Computed values

Crystal; Space group; Functional; Volume of the conventional unit cell [Å³]; Number of atoms in the cell
VWO5; I4mm; DFT-PBE; 234.5; 14